First-principles data

Formula; Symmetry; Method; Formation energy [eV atom⁻¹]
LaGaTeO₆; P312; r2SCANh; -2.25